BaCu2S2 (P-3m1) | DFT-r2SCAN | energy above hull (E_hull) 93 meV atom⁻¹ | crystal binding energy relative to isolated atoms 4.18 eV per atom | D_calc 5.43 g cm⁻³
BeHgZnTe3 (Imm2) | DFT (LDA) | CBM effective mass 0.08 m_0
BiAuO2 (P21/m) | DFT-r2SCAN | bulk modulus divided by modulus of rigidity 2.90 | longitudinal acoustic velocity 2.94 km/s | v_t 1.43 km/s | average sound speed v_avg 1.61 km/s | Debye temperature θ_D 184 K | lower limit of lattice thermal conductivity 0.48 W/m·K
Ag2Cr2SbS6 (C2/m), at 300 K | DFT-r2SCAN | cubic anharmonic force as a percentage of the harmonic force at classical thermal displacements 17 | 100 × τ_4ph⁻¹/τ_total⁻¹ for heat-carrying modes 18 | percentage of lattice thermal conductivity from wave-like tunnelling 3
K2BiInS4 (P2/c) | the study of doping limits (r2SCAN+rVV10, against HSE06's band edges) | p-type Fermi-level pinning energy above the valence-band maximum 0.30 eV | upper limit of the Fermi level under n-type doping, measured down from the CBM 0.83 eV | larger of the n-type and p-type doping limits 0.83 eV
Y3Mg4Pd4 (Immm) | DFT-r2SCAN | 400–700 nm absorption cross section per volume of a sphere in water in the small-particle limit 28 μm²/μm³ | 700–1350 nm absorption cross section per volume of a sphere in water in the small-particle limit 4.1 μm²/μm³
C10H10N2NaO4ReS2 (P-1) | r2SCAN+rVV10 | heat of formation -0.45 eV per atom
K3Ce3PuSe8 (R-3m) | r2SCAN+rVV10 | number of electrons in occupied 3p states per K atom 6.0 | centre of gravity of the occupied K 3p states with respect to the Fermi energy -13.94 eV | number of electrons in occupied 5d states per Ce atom 1.8 | number of electrons in occupied 6d states per Pu atom 2.2
Ca3ZnGe5O14 (P321), calculated at 300 K | DFT-r2SCAN | lattice thermal conductivity 1.5 W/m·K | lattice thermal conductivity κ_pure of isotopically pure material 1.5 W/m·K | phonon thermal conductivity for a grain size of 100 nm 1.4 W/m·K | lattice thermal diffusivity α_L 0.59 mm²/s | constant-volume volumetric heat capacity ρc_v 2.52 MJ/(m³ K) | heat-capacity-weighted mean anharmonic linewidth relative to frequency (%) 4.2
Ba3LaRuIrO9 (P63mc) | r2SCAN shifted to the HSE06 gap | RI (long-wavelength limit) 2.57 | optical permittivity ε_opt 6.58 | optical constant n at 589 nm 1.66 | birefringence in the long-wavelength limit 0.479 | birefringence (λ = 589 nm) 0.261 | photon energy at which the direct absorption coefficient reaches 1 μm⁻¹ 1.46 eV
CaPd2In5 (Immm) | DFT-r2SCAN | ε_2 at 0.5 eV excluding the intraband (Drude) term 41 | ε_2 at 0.75 eV excluding the intraband (Drude) term 48 | ε_2 at 1 eV excluding the intraband (Drude) term 51 | ε_2 at 1.25 eV excluding the intraband (Drude) term 40 | ε_2 at 1.5 eV excluding the intraband (Drude) term 34 | ε_2 at 2 eV excluding the intraband (Drude) term 20
K2PdCd2Cl8 (C2/m) | PET-OMat-S (machine-learned potential) | atomic volume 27.7 Å³ per atom
PbLaInCl6 (P-31c) | r2SCAN+rVV10 shifted to the HSE06 gap | RI (long-wavelength limit) 1.88 | optical permittivity ε_opt 3.52 | optical constant n at 589 nm 1.93 | birefringence in the long-wavelength limit 0.053 | birefringence (λ = 589 nm) 0.056 | Abbe value 22
Y3GeTe2 (C2/m) | DFT-PBEsol | atomic volume 27.0 Å³ per atom
Cu4Ag2Al9 (C2/m), under uniaxial strain of +1.5% in the [010] direction, other dimensions fixed | AM05 | computed bandgap energy 0.00 eV
BaCaSn (P4/nmm), calculated at 300 K | DFT-r2SCAN | lattice thermal conductivity 2.1 W/m·K | lattice thermal conductivity κ_pure of isotopically pure material 2.2 W/m·K | phonon thermal conductivity for a grain size of 100 nm 1.6 W/m·K | lattice thermal diffusivity α_L 2.0 mm²/s | constant-volume volumetric heat capacity ρc_v 1.04 MJ/(m³ K) | heat-capacity-weighted mean anharmonic linewidth relative to frequency (%) 1.9
AgCuMgF6 (P-31c) | DFT-r2SCAN | in-plane electron effective mass m*_ab 6.0 m_0
Sc3AgN (P4/mbm) | DFT-r2SCAN | mean ε2 over 800–2500 nm (interband only, no Drude term) 21
a-Tb0.8Si0.2O1.6 in contact with SiGe | dielectric-dependent PBE0 (remark: a learned potential made the glass; this method failed its lab check; 4f levels left out) | computed insulator band gap 6.042 eV
Nb4Rh(0001) (R-3m), 13.8-Å-thick slab | HISS | work function φ 3.81 eV
Ca2MgBiSb (Cmc21) | r2SCAN+rVV10 (remark: without LO-TO splitting) | highest optical phonon frequency at Γ 263 cm-1
Si2SO3 (C2) | PET-OMAD-S (machine-learned potential) | modulus of rigidity (Hill average) 27.98 GPa | Hill-averaged Young's modulus 62.47 GPa | maximum zone-centre phonon frequency ω_max of the modelled cell 1040 cm-1 | mixing enthalpy with respect to I-42d SiS2 and I-42d SiO2 55.40 meV atom⁻¹ | Poisson's ratio from the Hill-averaged bulk and shear moduli 0.116 | isotropic aggregate V_P 5.337 km/s
LiCu2Sn (Pmmn) | Ziman's formula (on r2SCAN's electron-phonon coupling, with PBEsol's spin-orbit correction) | d ln ρ_e-ph/dT at T = 300 K (r2SCAN, SOC-corrected where applicable) 0.353 % per K
thortveitite-type Sc2Ge2O7 (C2/m), holes | r2SCAN + SOC (remark: The holes are so heavy that they may hop rather than move in bands, which the calculation assumes) | S (900 K, doping 1e+18 cm⁻³) 890 uV/K | S (900 K, doping 1e+19 cm⁻³) 692 uV/K | S (900 K, doping 1e+20 cm⁻³) 494 uV/K | S (900 K, doping 1e+21 cm⁻³) 296 uV/K
Mg2NiO3 (Immm) | r2SCAN+U | shear modulus μ 126 GPa | elastic modulus (E) 306 GPa | Poisson ratio (ν) 0.22 | D_calc 4.65 g cm⁻³ | B 180 GPa | universal anisotropy 0.02
Y3Mg2RhIr2In (Amm2) | DFT-r2SCAN | width of the hyperbolic region 0.00 eV | mean ε2 over 800–2500 nm (interband only, no Drude term) 39
Sr3Pd4Bi2Sb2 (P-3m1), indium atom occupying a bismuth lattice site, 1 in every 8 substituted | r2SCAN+rVV10 | electronic density of states near the Fermi level (within about 0.4 eV) 0.326 states/eV per atom
LaRhGa6 (P4/mmm) | DFT-r2SCAN | ρλ figure of merit along the worst transport axis 24.0 ×10⁻¹⁶ Ω m²
Cu2ScSe3 (C2/m) | DFT-r2SCAN | electric field gradient V_zz at Sc -1.30 ×10²¹ V/m² | Sc quadrupolar asymmetry parameter η_Q 0.33 | magnitude of e²qQ/h at the Sc site 6.94 MHz | highest Sc NQR frequency 1.47 MHz
Sc2Se3 (C2/c) | DFT-r2SCAN | one-dimensional rms displacement of Sc atoms at 298 K 0.092 Å | one-dimensional rms displacement of Se atoms at 298 K 0.093 Å
BaGe (I41/amd) | DFT-r2SCAN | ħω_p 2.46 eV | root-mean-square Fermi velocity 6.02 ×10⁵ m/s | ρλ 50.4 ×10⁻¹⁶ Ω m² | lowest free-carrier plasma energy 0.59 eV | largest intraband plasma frequency 2.98 eV | resistivity scaling figure of merit ρλ for the best axis 34.4 ×10⁻¹⁶ Ω m²
Mn2Ge(10-10) (P-62m), Mn termination above Ge, Mn and Mn2Ge | DFT-r2SCAN | Δz of surface Mn (positive away from the slab center) -0.13 Å